DFT results

crystal & symmetry & system & theory & result & expt. \\
\hline
LiNbO3-type magnesium titanate & - & - & TASK & theoretical band gap 4.30 eV & MgTiO3 (geikielite, R-3): band gap 3.7 eV \\
In2Al3P3As2 & Cm & Sn substituting for P (next to 4 Al), 16.7% Sn & HSE06 & theoretical largest energy gap near the Fermi level 1.159 eV; theoretical occupied-unoccupied gap 0.000 eV & - \\
Y2Rh2O7 & Fd-3m & - & r2SCAN & m(Rh) 0.55 μB & - \\
Ca2CdSbAs & Cmc21 & temperature: 300 & Boltzmann equation in PET-MAD, on a structure that the potential relaxed and DFT didn't & average lattice thermal conductivity at room temperature from the Boltzmann transport equation with a machine-learned potential 1.70 W/m-K; largest eigenvalue of the κl tensor at room temperature (MLIP + BTE) 2.33 W/m-K; lattice thermal conductivity along the least conductive direction at room temperature (BTE, machine-learned potential) 1.27 W/m-K; κL,max/κL,min at room temperature (MLIP, BTE) 1.83; Tr(κL)/3 of the isotope-pure crystal at room temperature from the phonon Boltzmann equation with an ML interatomic potential 1.71 W/m-K; mean frequency-normalised phonon linewidth at room temperature from MLIP-based Boltzmann transport 1.96 % & - \\